Computed values

monoclinic C13H12BrN3O4 (Cc, monoclinic) by r2SCAN+rVV10 shifted to the HSE06 gap => direct absorption onset at α = 1 μm⁻¹ 3.67 eV, theoretical absorption onset relative to the band gap 0.01 eV, direct absorption onset at α = 10 μm⁻¹ 3.73 eV, absorption coefficient at 589 nm from direct transitions 0.00 per μm, limiting efficiency of a 0.5-micrometre-thick solar cell based on the direct absorption spectrum 0.6 %
monoclinic RbInS2 (C2/c, monoclinic) by r2SCAN+rVV10 shifted to the HSE06 gap => direct absorption onset at α = 1 μm⁻¹ 3.31 eV, theoretical absorption onset relative to the band gap 0.03 eV, direct absorption onset at α = 10 μm⁻¹ 4.00 eV, absorption coefficient at 589 nm from direct transitions 0.00 per μm, limiting efficiency of a 0.5-micrometre-thick solar cell based on the direct absorption spectrum 2.2 %
hexagonal Y2O2S by r2SCAN shifted to the HSE06 gap => direct absorption onset at α = 1 μm⁻¹ 4.77 eV, theoretical absorption onset relative to the band gap 0.63 eV, direct absorption onset at α = 10 μm⁻¹ 5.50 eV, absorption coefficient at 589 nm from direct transitions 0.00 per μm, limiting efficiency of a 0.5-micrometre-thick solar cell based on the direct absorption spectrum 0.0 %
CaNi2TeO6 (R3) by r2SCAN+U shifted to the HSE06 gap => direct absorption onset at α = 1 μm⁻¹ 4.40 eV, theoretical absorption onset relative to the band gap 0.50 eV, direct absorption onset at α = 10 μm⁻¹ 4.60 eV, absorption coefficient at 589 nm from direct transitions 0.00 per μm, limiting efficiency of a 0.5-micrometre-thick solar cell based on the direct absorption spectrum 0.0 %
Fe2(NH3)10OCl4·8NH3 (P-1) by r2SCAN+U+rVV10 shifted to the HSE06 gap => direct absorption onset at α = 1 μm⁻¹ 4.14 eV, theoretical absorption onset relative to the band gap 0.15 eV, direct absorption onset at α = 10 μm⁻¹ 4.63 eV, absorption coefficient at 589 nm from direct transitions 0.00 per μm, limiting efficiency of a 0.5-micrometre-thick solar cell based on the direct absorption spectrum 0.0 %
monoclinic RbBiGeO4 (P21/m, monoclinic) by r2SCAN shifted to the HSE06 gap => direct absorption onset at α = 1 μm⁻¹ 4.57 eV, theoretical absorption onset relative to the band gap 0.03 eV, direct absorption onset at α = 10 μm⁻¹ 5.03 eV, absorption coefficient at 589 nm from direct transitions 0.00 per μm, limiting efficiency of a 0.5-micrometre-thick solar cell based on the direct absorption spectrum 0.0 %
tetragonal AcOI (P4/nmm, tetragonal) by r2SCAN shifted to the HSE06 gap+SOC => direct absorption onset at α = 1 μm⁻¹ 5.04 eV, theoretical absorption onset relative to the band gap 0.57 eV, direct absorption onset at α = 10 μm⁻¹ 5.53 eV, absorption coefficient at 589 nm from direct transitions 0.00 per μm, limiting efficiency of a 0.5-micrometre-thick solar cell based on the direct absorption spectrum 0.0 %
tetragonal Fr3Pb2F7 (I4/mmm, tetragonal) by r2SCAN shifted to the HSE06 gap => direct absorption onset at α = 1 μm⁻¹ 4.26 eV, theoretical absorption onset relative to the band gap 0.02 eV, direct absorption onset at α = 10 μm⁻¹ 5.23 eV, absorption coefficient at 589 nm from direct transitions 0.00 per μm, limiting efficiency of a 0.5-micrometre-thick solar cell based on the direct absorption spectrum 0.0 %
orthorhombic CdBe2Se3 (Fdd2, orthorhombic) by r2SCAN shifted to the HSE06 gap => direct absorption onset at α = 1 μm⁻¹ 3.42 eV, theoretical absorption onset relative to the band gap 0.07 eV, direct absorption onset at α = 10 μm⁻¹ 4.18 eV, absorption coefficient at 589 nm from direct transitions 0.00 per μm, limiting efficiency of a 0.5-micrometre-thick solar cell based on the direct absorption spectrum 1.6 %
triclinic (H3O)AsF6 (P-1, triclinic) by r2SCAN+rVV10 shifted to the HSE06 gap => direct absorption onset at α = 1 μm⁻¹ 8.42 eV, theoretical absorption onset relative to the band gap 0.46 eV, direct absorption onset at α = 10 μm⁻¹ 8.80 eV, absorption coefficient at 589 nm from direct transitions 0.00 per μm, limiting efficiency of a 0.5-micrometre-thick solar cell based on the direct absorption spectrum 0.0 %
rhombohedral Sr7Zr(BO3)6 (R-3, rhombohedral) by r2SCAN shifted to the HSE06 gap => direct absorption onset at α = 1 μm⁻¹ 6.07 eV, theoretical absorption onset relative to the band gap 0.20 eV, direct absorption onset at α = 10 μm⁻¹ 6.17 eV, absorption coefficient at 589 nm from direct transitions 0.00 per μm, limiting efficiency of a 0.5-micrometre-thick solar cell based on the direct absorption spectrum 0.0 %
C12H11ClFeO (P21) by r2SCAN+rVV10 shifted to the HSE06 gap => direct absorption onset at α = 1 μm⁻¹ 4.00 eV, theoretical absorption onset relative to the band gap 0.08 eV, direct absorption onset at α = 10 μm⁻¹ 4.15 eV, absorption coefficient at 589 nm from direct transitions 0.00 per μm, limiting efficiency of a 0.5-micrometre-thick solar cell based on the direct absorption spectrum 0.0 %
CaCl2·4H2O (P21/c) by r2SCAN+rVV10 shifted to the HSE06 gap => direct absorption onset at α = 1 μm⁻¹ 7.11 eV, theoretical absorption onset relative to the band gap 0.17 eV, direct absorption onset at α = 10 μm⁻¹ 7.70 eV, absorption coefficient at 589 nm from direct transitions 0.00 per μm, limiting efficiency of a 0.5-micrometre-thick solar cell based on the direct absorption spectrum 0.0 %
C16H16N2O5Zn (P-1) by r2SCAN+rVV10 shifted to the HSE06 gap => direct absorption onset at α = 1 μm⁻¹ 4.72 eV, theoretical absorption onset relative to the band gap 0.02 eV, direct absorption onset at α = 10 μm⁻¹ 5.36 eV, absorption coefficient at 589 nm from direct transitions 0.00 per μm, limiting efficiency of a 0.5-micrometre-thick solar cell based on the direct absorption spectrum 0.0 %
monoclinic YAt2Br (C2/m, monoclinic) by r2SCAN+rVV10 shifted to the HSE06 gap => direct absorption onset at α = 1 μm⁻¹ 3.50 eV, theoretical absorption onset relative to the band gap 0.40 eV, direct absorption onset at α = 10 μm⁻¹ 3.80 eV, absorption coefficient at 589 nm from direct transitions 0.00 per μm, limiting efficiency of a 0.5-micrometre-thick solar cell based on the direct absorption spectrum 1.3 %
hexagonal NaNd3GeS7 (P63, hexagonal) by r2SCAN shifted to the HSE06 gap (remark: 4f levels left out) => direct absorption onset at α = 1 μm⁻¹ 3.37 eV, theoretical absorption onset relative to the band gap 0.45 eV, direct absorption onset at α = 10 μm⁻¹ 3.60 eV, absorption coefficient at 589 nm from direct transitions 0.00 per μm, limiting efficiency of a 0.5-micrometre-thick solar cell based on the direct absorption spectrum 2.2 %
monoclinic AgVO3 (P21/m, monoclinic) by r2SCAN shifted to the HSE06 gap => direct absorption onset at α = 1 μm⁻¹ 3.24 eV, theoretical absorption onset relative to the band gap 0.34 eV, direct absorption onset at α = 10 μm⁻¹ 3.29 eV, absorption coefficient at 589 nm from direct transitions 0.00 per μm, limiting efficiency of a 0.5-micrometre-thick solar cell based on the direct absorption spectrum 2.3 %
SrYAgCl6 (P-31c) by r2SCAN+rVV10 shifted to the HSE06 gap => direct absorption onset at α = 1 μm⁻¹ 5.41 eV, theoretical absorption onset relative to the band gap 0.08 eV, direct absorption onset at α = 10 μm⁻¹ 5.58 eV, absorption coefficient at 589 nm from direct transitions 0.00 per μm, limiting efficiency of a 0.5-micrometre-thick solar cell based on the direct absorption spectrum 0.0 %